Simulation summary

Q: What does DFT-r2SCAN give for AmTiSbO6 (space group P312)?
A: The N_v at 300 K is 2.8e+20 cm⁻³, the spacing between the uppermost valence band and the next one of like spin is 0.00 eV and the magnitude of the VBM offset between spin channels is 2.16 eV.

Task: estimate the r²SCAN+U result for CoRh2TiO6 (space group R3).
Answer: N_v at 300 K 1.5e+20 cm⁻³, spacing between the uppermost valence band and the next one of like spin 0.00 eV and magnitude of the VBM offset between spin channels 0.07 eV